Computed values

According to r2SCAN+rVV10, a rhombohedral Ti<sub>2</sub>O<sub>3</sub> (0001)/cubic GaSb (111)A junction has a shortest nearest-neighbour distance across the interface of 2.54 angstrom and an interfacial dipole energy of -0.36 eV.
According to r2SCAN+rVV10, P6/mmm TaB2(10-12) on I4/mmm Sr3Ti2O7(001) has a shortest nearest-neighbour distance across the interface of 1.92 angstrom and an interfacial dipole energy of 2.80 eV.
According to r2SCAN+rVV10, a cubic TmMg (110)/half-Heusler TmNiSb (110) junction has a shortest nearest-neighbour distance across the interface of 2.50 angstrom and an interfacial dipole energy of 0.07 eV.
At the r2SCAN+rVV10 level, a cubic Fe (110)/c-BN (110) junction shows a shortest nearest-neighbour distance across the interface of 2.09 angstrom and an interfacial dipole energy of -0.387 eV.